Simulation summary

crystal	space group	functional	result
CaMg7V8O16	P-1	a learned potential, harmonic, on a structure that the potential relaxed and DFT didn't	MLIP ratio of the top to the bottom of the first phonon gap (1 if gapless) 1; MLIP zero-point energy E$_{ZPE}$ 68.5 meV per atom; vibrational entropy at 298 K from a machine-learning potential 502 J/(mol K)
CrNi2Pd6	C2/m	r2SCAN	E above hull 52 meV per atom; cohesive energy (E$_{coh}$) 4.18 eV per atom; Fermi-level density of states 0.92 per eV per atom; γ$_{bare}$ 19.62 mJ/(mol K²); density ρ 10.6 g/cm^3